[DFT-r2SCAN] CuPd₂Se₂ (Ibam): ε_1 at 633 nm = -3.7, imaginary dielectric function ε_2(633 nm) = 12
[HSE06 + spin-orbit coupling] Rb2TeSe2 (Cmc21), holes: Seebeck coefficient S at T = 300 K and doping concentration 1e+18 cm⁻³ = 570 μV K⁻¹, Seebeck coefficient S at T = 300 K and doping concentration 1e+19 cm⁻³ = 374 μV K⁻¹, Seebeck coefficient S at T = 300 K and doping concentration 1e+20 cm⁻³ = 193 μV K⁻¹, Seebeck coefficient S at T = 300 K and doping concentration 1e+21 cm⁻³ = 63 μV K⁻¹
[DFT-PBEsol] HfTiGe2O8 (I-4), 1 + 1 superlattice: median ħω of optical transitions = 7.173 eV
[r2SCAN+rVV10] hexagonal Hf(10-10)/tetragonal Ca₃BN₃(110) interface: minimum distance across the interface d_min = 2.02 Å, interface dipole potential = 2.42 eV
[DFT-r2SCAN] LiAlSi (F-43m): electron band mass = 0.27 mₑ
[DFT-HSE06] L12 NbZn₃: DOS within ~0.2 eV of E_F = 0.291 states/eV per atom, mean Fermi speed = 6.626 10⁵ m/s
[DFT-HSE06] Zr2VC3 (P4/mmm) (remark: doubtful: it includes the strain energy of another functional's geometry): E_form = -0.67 eV/atom
[DFT-PBEsol] Ag₂Cu₃In (P3m1), zinc incorporated on the silver sublattice (site 3 of 4), 1 in every 16 substituted: substitutional energy = -0.25 eV
[r2SCAN+U] O₃TiV (R3c), T = 600 K: κ_lat (a axis) = 6.5 W m-1 K-1, lattice thermal conductivity along the b axis = 6.5 W m-1 K-1, κ_L,c = 7.7 W m-1 K-1
[r2SCAN+rVV10 with HSE06 band edges] I4/mcm W5Si3(101) on R-3c GaF3(01-12) (remark: this method failed a lab check: a barrier's change between two metals on one substrate): n-type Schottky barrier height = 1.76 eV, p-type Schottky barrier height = 6.00 eV
[r2SCAN+U] NASICON-type Fe₂Li₃O₁₂P₃, T = 600 K: frequency below which phonons contribute 50% of κ_L = 66 cm^-1, frequency below which phonons contribute 90% of κ_L = 189 cm^-1
[r2SCAN+rVV10] C₁₈H₁₃N₅ (P-1): n(C 2p) per atom summed over filled states = 2.6, occupied C 2p band center relative to the valence band maximum = -5.74 eV, n(H 1s) per atom summed over filled states = 0.7, occupied H 1s band center relative to the valence band maximum = -6.03 eV, n(N 2p) per atom summed over filled states = 3.4, occupied N 2p band center relative to the valence band maximum = -4.62 eV
[optB86b-vdW] MgO (Fm-3m): unit cell dimension a = 4.228 Å [observed: a = 4.212 Å (powder, 298 K, fine-grained sample, X-ray camera)]
[DFT-r2SCAN] BNiPt₃ (R-3m): EFG tensor eigenvalue V_zz for Ni = -6.63 ×10²¹ V/m², asymmetry parameter η of the Ni EFG tensor = 0.08, Ni quadrupolar coupling constant C_Q (absolute value) = 26.0 MHz, highest ν_NQR(Ni) = 13.0 MHz, asymmetry parameter η of the B EFG tensor = 0.05
[DFT-r2SCAN] SrCu2GeS4 (C2): bulk/shear modulus ratio = 2.10, v_l = 4.26 km s⁻¹, sound velocity v_T (shear mode) = 2.30 km s⁻¹, mean sound velocity v_m = 2.57 km s⁻¹, T_D = 276 K, theoretical minimum κ_L = 0.64 W m-1 K-1
[DFT-r2SCAN] Ir₆Mg₅Si (Immm): EFG tensor eigenvalue V_zz for Si = 0.95 ×10²¹ V/m², asymmetry parameter η of the Si EFG tensor = 0.67